{"compound": "FeCo3Ge", "space_group": "Cmcm, No. 63", "method": "r²SCAN", "net magnetization [Bohr magnetons per atom]": 1.51}
{"compound": "Yb2CdS4", "space_group": "Fd-3m, No. 227", "method": "revPBE", "remark": "in its own antiferromagnetic order", "net magnetization [Bohr magnetons per atom]": 0.00}
{"compound": "Sc6Mg2CS", "space_group": "Fm-3m, No. 225", "method": "r²SCAN", "net magnetization [Bohr magnetons per atom]": 0.06}
{"compound": "Sc3Ni2Si3", "space_group": "Cmcm, No. 63", "method": "GGA-PBEsol", "net magnetization [Bohr magnetons per atom]": 0.00}
{"compound": "Ti5VCrBi", "space_group": "P4/mmm", "method": "r²SCAN", "net magnetization [Bohr magnetons per atom]": 0.25}
{"compound": "Cu2SeCl", "space_group": "I-42d, No. 122", "method": "r²SCAN", "net magnetization [Bohr magnetons per atom]": 0.00}
{"compound": "FeTe6O13", "space_group": "P-1, No. 2", "method": "r²SCAN+U", "net magnetization [Bohr magnetons per atom]": 0.00}
{"compound": "La5ZnGe3", "space_group": "P6_3/mcm, No. 193", "method": "r²SCAN", "net magnetization [Bohr magnetons per atom]": 0.27}
{"compound": "Hf6CI12", "space_group": "R-3, No. 148", "method": "r²SCAN", "net magnetization [Bohr magnetons per atom]": 0.00}
{"compound": "AgCuTh2N2S2", "space_group": "P-4m2, No. 115", "method": "HSE", "net magnetization [Bohr magnetons per atom]": 0.00}
{"compound": "Cr2FeNi9", "space_group": "P4/mmm", "method": "r²SCAN", "net magnetization [Bohr magnetons per atom]": 1.10}
{"compound": "Cs3Ba2US6", "space_group": "C2/m, No. 12", "method": "r²SCAN+rVV10", "net magnetization [Bohr magnetons per atom]": 0.08}